DFT results

CrNb₃Se₆ (P6₃22, #182) by PBE => unit cell volume 404.8 Å³, number of atoms in the cell 20
Ce₂SrPbO₆ (R3, #146) by MACE-MPA-0 (machine-learned potential) => unit cell volume (hexagonal axes, 30 atoms) 501.7 Å³, volume per atom 16.72 Å³
HfTi₃Si₄ (Pm, #6) by PET-MAD-S 1.6 (machine-learned potential) => unit cell volume (8 atoms) 123.0 Å³
TaW3 (Cmmm) by PBE => unit cell volume (Z = 2) 133.2 Å³